Computed values

At the PBE level, W5Ge3 (I4/mcm) shows a cell volume V (Z = 4) of 493.9 Å³.